First-principles data

Task: estimate the r²SCAN+rVV10 result for tetragonal CaSnP (P4/nmm, no. 129).
Answer: single-crystal elastic constant C11 89.7 GPa, single-crystal elastic constant C12 56.7 GPa, single-crystal elastic constant C13 17.5 GPa, single-crystal elastic constant C33 119 GPa, single-crystal elastic constant C44 26.7 GPa and single-crystal elastic constant C66 51.6 GPa

Q: What does r2SCAN give for C54 TiSi2 (Fddd)?
A: The single-crystal elastic constant C11 is 338 GPa, the single-crystal elastic constant C12 is 21.5 GPa, the single-crystal elastic constant C13 is 87.6 GPa, the single-crystal elastic constant C22 is 325 GPa, the single-crystal elastic constant C23 is 25.3 GPa and the single-crystal elastic constant C33 is 430 GPa.

Task: estimate the r²SCAN+U result for triclinic Ba2Ni7F18 (P-1, no. 2).
Answer: single-crystal elastic constant C45 1.9 GPa, single-crystal elastic constant C46 0.4 GPa and single-crystal elastic constant C56 3.2 GPa

Q: What does r²SCAN+rVV10 and r²SCAN give for orthorhombic Ag2GeTe2S (Cmc2_1, no. 36)?
A: The single-crystal elastic constant C11 is 59.9 GPa, the single-crystal elastic constant C12 is 44.1 GPa, the single-crystal elastic constant C13 is 38.0 GPa, the single-crystal elastic constant C22 is 71.5 GPa, the single-crystal elastic constant C23 is 34.4 GPa and the single-crystal elastic constant C33 is 76.5 GPa.

Q: What does r2SCAN give for Sc3Zn4In2 (C2/m)?
A: The single-crystal elastic constant C44 is 51.0 GPa, the single-crystal elastic constant C55 is 46.9 GPa, the single-crystal elastic constant C66 is 57.1 GPa, the single-crystal elastic constant C15 is 16.6 GPa, the single-crystal elastic constant C25 is 3.9 GPa and the single-crystal elastic constant C35 is 2.4 GPa.

Q: What does r2SCAN give for PrNiZn (P-62m)?
A: The single-crystal elastic constant C11 is 107 GPa, the single-crystal elastic constant C12 is 60.6 GPa, the single-crystal elastic constant C13 is 69.8 GPa, the single-crystal elastic constant C33 is 122 GPa and the single-crystal elastic constant C44 is 39.8 GPa.

Q: What does r²SCAN+U give for monoclinic Cu3NiO(PO4)2 (P2_1/c, no. 14)?
A: The single-crystal elastic constant C11 is 261 GPa, the single-crystal elastic constant C12 is 75.5 GPa, the single-crystal elastic constant C13 is 89.3 GPa, the single-crystal elastic constant C22 is 182 GPa, the single-crystal elastic constant C23 is 84.2 GPa and the single-crystal elastic constant C33 is 194 GPa.

Q: What does r2SCAN give for hexagonal AuNbS2 (P6_3/mmc, no. 194)?
A: The single-crystal elastic constant C11 is 163 GPa, the single-crystal elastic constant C12 is 47.5 GPa, the single-crystal elastic constant C13 is 79.2 GPa, the single-crystal elastic constant C33 is 405 GPa and the single-crystal elastic constant C44 is 26.8 GPa.

Task: estimate the r²SCAN+rVV10 result for BiInS2 (R-3m).
Answer: single-crystal elastic constant C11 85.2 GPa, single-crystal elastic constant C12 25.5 GPa, single-crystal elastic constant C13 32.0 GPa, single-crystal elastic constant C33 44.7 GPa, single-crystal elastic constant C44 33.8 GPa and single-crystal elastic constant C14 18.6 GPa

Q: What does r2SCAN give for orthorhombic Nd3TaO7 (Cmcm, no. 63)?
A: The single-crystal elastic constant C11 is 238 GPa, the single-crystal elastic constant C12 is 102 GPa, the single-crystal elastic constant C13 is 102 GPa, the single-crystal elastic constant C22 is 275 GPa, the single-crystal elastic constant C23 is 120 GPa and the single-crystal elastic constant C33 is 310 GPa.

Q: What does r²SCAN+rVV10 give for RbPbLaCl6 (P-31c)?
A: The single-crystal elastic constant C11 is 29.5 GPa, the single-crystal elastic constant C12 is 20.8 GPa, the single-crystal elastic constant C13 is 11.5 GPa, the single-crystal elastic constant C33 is 12.5 GPa, the single-crystal elastic constant C44 is 5.8 GPa and the single-crystal elastic constant C15 is 2.7 GPa.

Q: What does r²SCAN+rVV10 give for monoclinic C2H3CuN4 (P2_1/c, no. 14)?
A: The single-crystal elastic constant C46 is -0.1 GPa.

Task: estimate the r2SCAN result for rhombohedral Pd4GaAl3 (R3, no. 146).
Answer: single-crystal elastic constant C15 0.1 GPa

Q: What does r2SCAN give for tetragonal Ti5TaCo4 (P4/mmm, no. 123)?
A: The single-crystal elastic constant C11 is 275 GPa, the single-crystal elastic constant C12 is 86.4 GPa, the single-crystal elastic constant C13 is 121 GPa, the single-crystal elastic constant C33 is 220 GPa, the single-crystal elastic constant C44 is 92.5 GPa and the single-crystal elastic constant C66 is 71.2 GPa.

Task: estimate the r²SCAN+U+rVV10 result for NH4V(NH3)O(PO4) (P21).
Answer: single-crystal elastic constant C44 20.4 GPa, single-crystal elastic constant C55 26.9 GPa, single-crystal elastic constant C66 32.0 GPa, single-crystal elastic constant C15 2.4 GPa, single-crystal elastic constant C25 5.4 GPa and single-crystal elastic constant C35 7.2 GPa

Task: estimate the r²SCAN+rVV10 result for monoclinic AuBi2Sb2 (C2/m, no. 12).
Answer: single-crystal elastic constant C44 51.0 GPa, single-crystal elastic constant C55 19.9 GPa, single-crystal elastic constant C66 12.1 GPa, single-crystal elastic constant C15 -23.7 GPa, single-crystal elastic constant C25 15.6 GPa and single-crystal elastic constant C35 11.0 GPa

Q: What does r2SCAN give for rhombohedral SrCu3S3 (R-3, no. 148)?
A: The single-crystal elastic constant C11 is 116 GPa, the single-crystal elastic constant C12 is 55.4 GPa, the single-crystal elastic constant C13 is 40.4 GPa, the single-crystal elastic constant C33 is 107 GPa, the single-crystal elastic constant C44 is 25.1 GPa and the single-crystal elastic constant C14 is 0.5 GPa.

Q: What does r2SCAN give for orthorhombic AgCrHfSe4 (Imma, no. 74)?
A: The single-crystal elastic constant C44 is 26.7 GPa, the single-crystal elastic constant C55 is 29.6 GPa and the single-crystal elastic constant C66 is 14.1 GPa.

Q: What does r2SCAN give for rhombohedral Ca2RuZn3 (R-3m, no. 166)?
A: The single-crystal elastic constant C11 is 113 GPa, the single-crystal elastic constant C12 is 42.7 GPa, the single-crystal elastic constant C13 is 62.9 GPa, the single-crystal elastic constant C33 is 137 GPa, the single-crystal elastic constant C44 is 36.5 GPa and the single-crystal elastic constant C14 is 12.9 GPa.

Task: estimate the r2SCAN result for FeNiIrGa (F-43m) (remark: elastically unstable).
Answer: single-crystal elastic constant C11 137 GPa, single-crystal elastic constant C12 248 GPa and single-crystal elastic constant C44 109 GPa

Task: estimate the r²SCAN+U result for tetragonal K2NaCrO4 (I-4, no. 82).
Answer: single-crystal elastic constant C11 94.5 GPa, single-crystal elastic constant C12 16.1 GPa, single-crystal elastic constant C13 32.3 GPa, single-crystal elastic constant C33 40.9 GPa, single-crystal elastic constant C44 15.7 GPa and single-crystal elastic constant C66 1.1 GPa